Simulation summary

Y2ScInS6 (yttrium scandium indium sulfide) (No. 146), V_Sc center, in the growth that favours it most | r2SCAN with HSE06 band edges (remark: further charges may be stable) | defect formation energy of the +3 charge state for E_F at the valence band edge: -0.12 eV | defect formation energy of the +2 charge state for E_F at the valence band edge: 0.64 eV | defect formation energy of the +1 charge state for E_F at the valence band edge: 1.19 eV | defect formation energy of the -1 charge state for E_F at the valence band edge: 3.24 eV | defect formation energy of the -3 charge state for E_F at the valence band edge: 5.92 eV
LaMg2Zn4 (I4/mmm) | DFT-r2SCAN | reflectance at 450 nm: 70 % | reflectance at 550 nm: 75 % | reflectance at 633 nm: 73 % | reflectance at 650 nm: 72 %
TaRh5Ga4 intermetallic (No. 123) | DFT-r2SCAN | absorptive part of the interband relative permittivity at 3 eV: 15 | absorptive part of the interband relative permittivity at 5 eV: 7.1
GeTa3S6 (No. 193) | DFT-r2SCAN | average Ge Bader charge: 0.97 e | average Ta Bader charge: 1.70 e | average S Bader charge: -1.01 e